Calculated properties

Formula & Symmetry & Case & Theory & V/N [Å^3/atom] \\
\hline
SnMoS4 & #38 & - & r²SCAN+D3(BJ) & 21.0 \\
GeSi7 & #166 & +1.6% biaxial strain parallel to (0001) & DFT-HSE06 & 22.2 \\
Pd4Cu3InSn & #8 & - & PET-MAD-S 1.6 (machine-learned potential) & 15.0 \\
Pd2Cd2Al & #139 & - & DFT-r2SCAN & 16.6 \\
ScAlCl6 & C2 & - & HSE06+D3 & 25.1 \\
LuNbS4 & #15 & - & DFT-r2SCAN & 21.0 \\
AgCr2S4 & #227 & - & DFT-r2SCAN & 18.6 \\
Cs3VF6 & #166 & - & r²SCAN+U & 22.0 \\
FeRh4Al5 & #123 & - & DFT-r2SCAN & 12.8 \\
CaPt3P2F2 & #12 & - & DFT-r2SCAN & 15.6 \\
Tl3InSe3 & #2 & - & r²SCAN+rVV10 & 29.9 \\
Ag3IBr6 & P21 & - & r²SCAN+rVV10 & 30.6 \\